Calculated properties

Calculations on cubic CuF3 (Im-3) with r2SCAN yield a Pugh ratio (K/G) of 1.37, a longitudinal sound velocity of 5.35 km s⁻¹, a transverse sound velocity of 3.25 km s⁻¹, a mean sound velocity vm of 3.59 km s⁻¹, a θD of 472 K and a minimum lattice thermal conductivity of 1.3 W/m-K.